First-principles data

Task: estimate the DFT (PBEsol) result for LaNi3Cu2 intermetallic (#191).
Answer: lowest zone-center optical phonon frequency (negative if imaginary) 53.80 cm-1

Q: What does r2SCAN+U give for iron fluoride (FeF3) (#191)?
A: The m*_DOS (electrons) is 36 mₑ, the N_C (300 K) is 5.4e+21 cm^-3, the energy offset of the next same-spin conduction band is 0.00 eV, the m_h* is 4.8 mₑ, the m_h* (DOS) is 7.6 mₑ and the N_V (300 K) is 5.2e+20 cm^-3.

Task: estimate the r2SCAN+U result for CuNi2Fe3P6O24 (#146).
Answer: magnetic moment at the Cu site -1.09 Bohr magnetons

Q: What does r2SCAN meta-GGA give for NiRh9Ir2 intermetallic (#123)?
A: The single-crystal elastic constant C11 is 453 GPa, the single-crystal elastic constant C12 is 206 GPa, the single-crystal elastic constant C13 is 206 GPa, the single-crystal elastic constant C33 is 444 GPa, the single-crystal elastic constant C44 is 193 GPa and the single-crystal elastic constant C66 is 196 GPa.

Q: What does r2SCAN meta-GGA give for NiPtCuSn intermetallic (#47)?
A: The Fermi-level density of states is 0.37 per eV per atom.

Q: What does HSE06 with spin–orbit coupling give for electrons in BaSrHfZrO6 (P21)?
A: The peak thermoelectric power factor per relaxation time at 300 K for a thermopower magnitude of 100 μV/K or more is 8.7 ×10¹⁰ W/(m K² s) and the peak thermoelectric power factor per relaxation time at 600 K for a thermopower magnitude of 100 μV/K or more is 35 ×10¹⁰ W/(m K² s).

Task: estimate the r2SCAN with HSE06 band edges result for La on the Sb site in LaSb3O9 (#63) (crystallographic site 4a located at 0, 0, 0) (remark: further charges may be stable).
Answer: (−1/−2) level relative to the valence band maximum 1.25 eV and (−1/−2) level's depth below the conduction band minimum 2.26 eV

Task: estimate the r2SCAN meta-GGA result for barium strontium aluminum silicide (BaSrAl2Si2) (#164).
Answer: ρλ product along the least favorable axis 40.0 ×10⁻¹⁶ Ω m²

Q: What does OFR2 give for Hg3Zn3SeTe5 (#25) (remark: doubtful: it includes the strain energy of another functional's geometry)?
A: The formation energy per atom is -0.3 eV per atom.

Task: estimate the r2SCAN+rVV10 result for ordered Bi2Te2.5Se0.5 (#12).
Answer: volume-specific absorption cross-section σ_abs/V of a small sphere in H₂O (400–700 nm) 9.1 μm²/μm³ and volume-specific absorption cross-section σ_abs/V of a small sphere in H₂O (700–1350 nm) 2.4 μm²/μm³

Task: estimate the HSE06+D3(BJ) result for rhenium fluoride (ReF6) (#148).
Answer: calculated band gap 1.8 eV

Q: What does r2SCAN+rVV10 give for Cs5PS4Cl2 (Amm2)?
A: The Cs 5p orbital occupancy per atom is 6.0, the centre of gravity of the occupied Cs 5p states with respect to the top of the valence band is -7.92 eV, the P 3p orbital occupancy per atom is 2.8, the S 3p orbital occupancy per atom is 4.9, the centre of gravity of the occupied S 3p states with respect to the top of the valence band is -1.46 eV and the Cl 3p orbital occupancy per atom is 5.8.

Q: What does r2SCAN shifted to the HSE06 gap with spin–orbit coupling give for BiB2O5H (#144)?
A: The refractive index n (λ → ∞) is 1.99, the high-frequency dielectric constant is 3.94, the index of refraction at 589 nm is 2.04, the long-wavelength Δn is 0.007, the optical birefringence at 589 nm is 0.008 and the Abbe number (ν_d) is 27.

Task: estimate the r2SCAN meta-GGA result for Hf3TiRu4 (Pmmm).
Answer: d_NN(Ti–Ru) 2.71 Å and d_NN(Hf–Ru) 2.73 Å

Task: estimate the PET-OMat-S (machine-learned potential) result for B2Al3P5 (#160).
Answer: formation energy per atom -0.3 eV per atom

Task: estimate the HSE06 hybrid DFT result for a (11-20)-oriented surface of scandium iridium oxide (Sc6IrO12) (#148) (terminated by Sc over O, from the bulk band edges).
Answer: VBM depth below vacuum 5.6 eV

Task: estimate the r2SCAN+rVV10 with HSE06 band edges result for P vacancy in PtP2S6 (C2).
Answer: number of unpaired spins in charge state 0 1 and number of unpaired spins in charge state -1 0.00

Q: What does r2SCAN meta-GGA give for a (100)-oriented surface of barium titanium sulfide (BaTiS3) (#9)?
A: The surface energy γ is 0.4 J/m^2.

Task: estimate the r2SCAN meta-GGA result for InGaAlVAs4 (Pm) (+2.4% uniaxial strain along [100], other dimensions held).
Answer: lowest zone-center optical phonon frequency (negative if imaginary) 47.88 cm-1

Task: estimate the r2SCAN meta-GGA result for ordered Ta0.5Nb0.5As2 (#8) (uniaxially strained by +1.5% along [001]).
Answer: lowest zone-center optical phonon frequency (negative if imaginary) 129.4 cm-1

Q: What does r2SCAN+U give for Ni(VO)2(PO4)2 (P21/c)?
A: The unsigned quadrupole coupling constant (QCC) of V is 9.06 MHz, the frequency of the uppermost V NQR line is 1.93 MHz, the V_zz(P) is -1.46 ×10²¹ V/m² and the η of the EFG at P is 0.76.

Q: What does HSE06 hybrid DFT give for a sheet of GeRhTe3?
A: The VBM depth below vacuum is 5.3 eV.

Q: What does r2SCAN shifted to the HSE06 gap give for potassium neptunium oxide (KNpO3) (#62)?
A: The refractive index n (λ → ∞) is 2.12, the high-frequency dielectric constant is 4.50, the index of refraction at 589 nm is 2.26, the long-wavelength Δn is 0.050, the optical birefringence at 589 nm is 0.078 and the threshold energy for direct absorption of 1 per micrometer is 2.76 eV.

Task: estimate the r2SCAN+U result for Mg2FePtO6 (R3) (at 600 K).
Answer: cubic anharmonic force as a percentage of the harmonic force at classical thermal displacements 21, % of heat-carrying phonon scattering from 4ph processes 9 and tunnelling contribution as a percentage of thermal conductivity 10

Task: estimate the r2SCAN with HSE06 band edges result for Bi vacancy in DyBi2O4I (P4/mmm) (remark: further charges may be stable).
Answer: zero-phonon line for electron capture in charge state -2 1.65 eV, lattice relaxation energy for electron capture by the -2 charge state 0.93 eV, mean phonon energy E_ph for capture of an electron by the -2 charge state 43 meV, lower limit of the Huang-Rhys parameter for electron capture at q = -2 21.7, classical NMP barrier (e⁻ capture, initial charge state -2) 0.14 eV and photoluminescence peak energy for radiative recombination of a conduction-band electron with the defect in charge state -2 0.71 eV

Task: estimate the r2SCAN meta-GGA result for MoTbO4F (#14).
Answer: m*_DOS (electrons) 6.0 mₑ, N_C (300 K) 3.7e+20 cm^-3, E_CB2 − E_CB1 0.00 eV, m_h* 3.7 mₑ, m_h* (DOS) 4.7 mₑ and N_V (300 K) 2.5e+20 cm^-3

Task: estimate the HSE06 with spin–orbit coupling result for Bi2O2S (#139).
Answer: σ_a/τ (undoped, 900 K) 0.012 ×10¹⁸ per Ω m s and intrinsic σ/τ along c at 900 K 0.0034 ×10¹⁸ per Ω m s

Task: estimate the r2SCAN meta-GGA result for a (110)-oriented surface of Y2MgCu2 intermetallic (#127) (terminated by Y over Cu).
Answer: vacuum work function 3.2 eV

Q: What does a dielectric-dependent hybrid with spin–orbit coupling give for the KNbO3/SrSnO3 interface on a (001) SrZr0.5Hf0.5O3 substrate?
A: The valence band offset (KNbO3 relative to SrSnO3) is 0.819 eV, the calculated E_g(KNbO3) is 2.698 eV and the calculated E_g(SrSnO3) is 4.063 eV.

Task: estimate the DFT-LDA result for YFe2Al2 intermetallic (#139) (spin-paired calculation).
Answer: electronic DOS in a window of about ±0.4 eV centered on the Fermi energy 1.141 states/eV per atom

Task: estimate the r2SCAN meta-GGA result for calcium osmium oxide (Ca2OsO6) (#136).
Answer: average Ca vibrational frequency ω_av 218 cm-1, average Os vibrational frequency ω_av 204 cm-1 and average O vibrational frequency ω_av 436 cm-1

Task: estimate the PBEsol on HSE06 bands result for electrons in orthorhombic BeSiN2 (Pna21).
Answer: total DOS mass m_d* at T = 300 K 0.76 mₑ, effective density of states (300 K) 1.7 ×10¹⁹ per cm³, modelled thermopower at 300 K for a carrier density of 1 × 10¹⁸ cm⁻³ -410 μV K⁻¹, highest model-predicted power factor (PF) at 300 K 47 μW/(cm K²), high-frequency dielectric constant 4.10 and total dielectric constant (electronic + ionic) 8.3